First-principles data

r2SCAN predicts that GdNbRu2 (Fm-3m) has a depth of absorption at 30.4 nm by TDDFT of 11.6 nm, a depth of absorption at 58.4 nm by TDDFT of 9.9 nm, a reflectance at 30.4 nm by TDDFT of 2.13 % and a reflectance at 58.4 nm by TDDFT of 8.4 %.